| Compound | Symmetry | Functional | Result |
|---|---|---|---|
| La3Mg4Zn4 | Immm | DFT (r2SCAN) | 5d-projected electron count per La site in the occupied bands 2.9; band center ε_5d − E$_F$ of occupied La states -1.41 eV; 4f-projected electron count per La site in the occupied bands 0.1; band center ε_4f − E$_F$ of occupied La states -0.87 eV; 3d-projected electron count per Zn site in the occupied bands 10; band center ε_3d − E$_F$ of occupied Zn states -7.20 eV |
| Pt$_5$Mn | P$\bar{6}$2m, no. 189 | DFT (r2SCAN) | DOS at the Fermi level 1.36 per eV per atom |
| NiMnLaGe$_2$ | I$\bar{4}$m2, no. 119 | DFT (r2SCAN) | intraband plasma frequency 3.73 eV; root-mean-square Fermi velocity 5.27 ×10⁵ m/s; product of electrical resistivity ρ and carrier mean free path λ 21.2 ×10⁻¹⁶ Ω m²; lowest Drude plasma frequency 3.32 eV; Drude plasma energy (maximum over directions) 4.43 eV; figure of merit ρλ along the optimal transport axis 16.2 ×10⁻¹⁶ Ω m² |
| FeAgCaF$_6$ | P4$_2$nm, no. 102 | r2SCAN+U | VB1–VB2 splitting in the spin channel of the VBM 0.00 eV |